DFT results

RbMn4O8 in C2/m
functional: r2SCAN+U
magnetic moment per atom: 1.00 μB per atom

GaIr4Nb3 in I4/mmm
functional: BEEF-vdW
ΔEf: -0.44 eV/atom

Ba2CaRuO6 in Fm-3m
functional: DFT (r2SCAN)
⟨q_Bader⟩(Ba): 1.60 e
⟨q_Bader⟩(Ca): 1.55 e
⟨q_Bader⟩(Ru): 2.27 e
⟨q_Bader⟩(O): -1.17 e

Pd2Ta3 in I4/mmm
functional: hybrid DFT (HSE06)
ΔEf: -0.40 eV/atom

YScCS in P-6m2
functional: DFT-PBEsol
electronic density of states near the Fermi level (within about 0.2 eV): 0.067 states/eV per atom
Voigt–Reuss–Hill shear modulus: 82.85 GPa
Young's modulus (Voigt–Reuss–Hill average): 202.6 GPa
stiffness matrix element C11: 224.5 GPa
stiffness matrix element C12: 72.07 GPa
stiffness matrix element C13: 61.75 GPa

TiLa2BaO6 in R3
functional: PBEsol+U
electron band mass: 2.48 mₑ

La4CSe2S in P2/m
functional: r2SCAN+rVV10
elastic tensor component C11: 138 GPa
elastic tensor component C12: 43.8 GPa
elastic tensor component C13: 63.5 GPa
elastic tensor component C22: 141 GPa
elastic tensor component C23: 61.6 GPa
elastic tensor component C33: 127 GPa

CrSc3B7 in Cmcm
functional: DFT (r2SCAN)
remark: metallic, and in good metals electrons carry most of the heat
Pugh ratio (K/G): 1.00
vl: 10.6 km/s
speed of sound (transverse waves): 6.95 km/s
Debye-averaged speed of sound: 7.61 km/s
Debye characteristic temperature: 1053 K
κ_min: 2.9 W/(m K)

AlN in F-43m
functional: PBEsol, with HSE06's band energies
acoustic scattering fraction of the p-type resistivity ρac/ρ (nearest 5%): 80 %
momentum scattering time of holes: 20 fs
μp along the axis of maximum hole mobility, from full matrix elements: 26 cm² V⁻¹ s⁻¹
thermopower magnitude at a hole density of 10¹⁸ cm⁻³ from the same model: 700 uV/K
HSE06 valence-band density-of-states mass: 7.01 mₑ
weighted hole mobility μw,h: 480 cm² V⁻¹ s⁻¹

Zr2N in I4_1/amd
functional: DFT (r2SCAN)
electronic density of states near the Fermi level (within about 0.2 eV): 0.400 states/eV per atom

CsCl-type InRh in Pm-3m, Mg(In), substituted fraction x = 1/16
functional: DFT (r2SCAN)
cell parameter a: 3.197 Å
mean dopant-site bond length (CN = 8): 2.782 Å
change in average atomic volume: -0.633 %

RhAg2CaF8 in P2/m
functional: DFT (r2SCAN)
magnetic ordering (Curie) temperature: 57 K
T_MFA: 137 K
Weiss temperature θW: 133 K
magnon band width: 465 meV

C11H11F5O3S in P-1
functional: r2SCAN+rVV10
electron band mass: 20.00 mₑ

AlAgCa in P-62m
functional: DFT (r2SCAN)
average volume per atom: 22.1 Å^3/atom

wurtzite boron monoarsenide in P6_3mc, biaxially strained by +1% in the (10-10) plane, cell otherwise fixed
functional: DD-r2SCANH
calculated minimum direct band gap: 2.900 eV
measured: unstrained BAs (F-43m): smallest direct gap 4.12 eV (298 K, ellipsometry)

ZnPt2Ba2 in Fdd2
functional: DFT (r2SCAN)
plasma frequency: 2.36 eV
root-mean-square Fermi velocity: 3.61 ×10⁵ m/s
ρ0 × λ: 34.0 ×10⁻¹⁶ Ω m²
lowest Drude plasma frequency: 2.03 eV
maximum plasma frequency: 2.74 eV
ρλ along the most favorable axis: 26.1 ×10⁻¹⁶ Ω m²